DFT results

a model fitted to full electron-phonon transport (PBEsol, on bands fitted to HSE06's) run on 2H-tungsten disulphide, carriers: both finished: maximum p-type power factor (direction-averaged, from a model fitted to full matrix elements) = 37 μW/(cm K²)
a model fitted to full electron-phonon transport (PBEsol, on bands fitted to HSE06's) run on calcite-type indium orthoborate (R-3c) (remark: not converged) finished: maximum p-type power factor (direction-averaged, from a model fitted to full matrix elements) = 8.6 μW/(cm K²)